First-principles data

GGA-PBEsol gives tetragonal SnPtO$_4$ (space group I4$_1$md, No. 109) a cell volume (Z = 4) of 275.3 Å³.

HISS gives CaLaCu2Pb2 (space group P-3m1) a unit cell volume (Z = 1) of 149.1 Å³.

r²SCAN+D3 predicts that BaSrTi2O6 (space group Fm-3m) has a conventional cell volume (40 atoms) of 489.2 Å³.

GGA-PBEsol predicts that monoclinic Zn$_2$Sn$_2$As$_3$P (space group C2, No. 5) has a cell volume V of 388.6 Å³ and a number of atoms in the cell of 16.

r²SCAN gives Pt5NiSnSi2 (space group I-4m2) a unit-cell volume of 293.4 Å³ and a number of formula units Z of 2.

GGA-PBEsol predicts that tetragonal ScZn$_4$ (space group I4/mmm, No. 139) has a conventional cell volume of 155.5 Å³ and a number of formula units Z of 2.

r²SCAN predicts that trigonal NaLi$_2$YBi$_2$ (space group P-3m1, No. 164) has a cell volume (6 atoms) of 145.2 Å³.

r²SCAN predicts that monoclinic CsAuSe$_3$ (space group C2/c, No. 15) has a conventional cell volume of 659.2 Å³, a number of formula units Z of 4 and a volume per atom of 32.96 Å³.

r²SCAN gives NaNiFeO3 (space group P21/m) a volume of the conventional unit cell of 120.2 Å³ and a number of atoms in the cell of 12.

vdW-DF2 predicts that CsCuCdSeS (space group C2/m) has a unit cell volume (20 atoms) of 638.5 Å³.

MACE-MPA-0 (machine-learned potential) gives K₂SeSO₅ (space group P1) a unit cell volume (9 atoms) of 190.1 Å³.

r²SCAN predicts that β-Sn$_3$N$_4$ (space group P6$_3$/m, No. 176) has a unit-cell volume (14 atoms) of 233.6 Å³.

r²SCAN gives LiAsP2O7 (space group P21/c) a conventional cell volume (44 atoms) of 666.6 Å³.

r²SCAN predicts that Zr2NbSb (space group Ama2) has a cell volume V (Z = 4) of 332.7 Å³.

r²SCAN+SOC predicts that rhombohedral Nb$_2$GaAl$_3$ (space group R-3m, No. 166) has a cell volume V (hexagonal axes) of 280.7 Å³ and a number of atoms in the cell of 18.

LAK predicts that tetragonal CaIn$_2$As (space group P4/mmm, No. 123) has a cell volume V of 105.1 Å³ and a number of atoms in the cell of 4.

r²SCAN+rVV10 gives hexagonal Ba$_2$RhCu (space group P6$_3$/mmc, No. 194) a unit-cell volume (8 atoms) of 275.8 Å³.

PET-OMAD-S (machine-learned potential) gives monoclinic Cd$_3$ZnO$_4$ (space group Pm, No. 6) a unit cell volume (8 atoms) of 119.7 Å³.

RPBE predicts that rhombohedral CsGeCl$_3$ (space group R3m, No. 160) (remark: it relaxed far from the starting structure) has a volume of the conventional unit cell (hexagonal axes) of 660.0 Å³, a number of atoms in the cell of 15 and a volume per atom of 44.00 Å³.

r²SCAN gives orthorhombic BaTa$_3$Nb$_5$O$_{14}$ (space group Pmc2$_1$, No. 26) a volume of the unit cell (46 atoms) of 573.2 Å³ and a volume per atom of 12.46 Å³.

PBEsol+D3 gives rock-salt MgSe (space group Fm-3m, No. 225) a cell volume V of 162.0 Å³ and a number of atoms in the cell of 8.

r²SCAN+rVV10 gives orthorhombic SiTe (space group Cmc2$_1$, No. 36) a unit cell volume (8 atoms) of 229.4 Å³.

HSEsol predicts that tetragonal BaAl$_2$Se$_4$ (space group P4/nbm, No. 125) has a unit-cell volume (14 atoms) of 392.0 Å³.

r²SCAN predicts that hexagonal YCuAl (space group P-62m, No. 189) has a conventional cell volume of 171.2 Å³ and a number of atoms in the cell of 9.